Simulation summary

## Sc2HfAl6 (P6/mmm, #191)
DFT (r2SCAN) results
Sc-3d N(EF) per eV per Sc atom: 0.53
Hf-5d N(EF) per eV per Hf atom: 0.57
Al-3p N(EF) per eV per Al atom: 0.14

## MnCuAu6 (C2/m)
DFT (r2SCAN) results
Mn-3d N(EF) per eV per Mn atom: 0.28
Cu-3d N(EF) per eV per Cu atom: 0.089
Au-5d N(EF) per eV per Au atom: 0.093